When RbTlSe (P-43m) is calculated with r2SCAN+rVV10, the unit cell volume is 413.0 Å³, the number of atoms in the cell is 12 and the volume per atom is 34.42 Å³.
When GeC₇ (#215) is calculated with r2SCAN, the unit cell volume is 57.12 Å³ and the number of atoms in the cell is 8.
When Rb₇Mn₂I₁₁ (#9) is calculated with r2SCAN+U+rVV10, the unit cell volume is 7440 Å³, the number of formula units Z is 8 and the volume per atom is 46.50 Å³.
We ran SOGGA on BaZnGe (Cmcm) and found that its unit cell volume (12 atoms) is 315.7 Å³.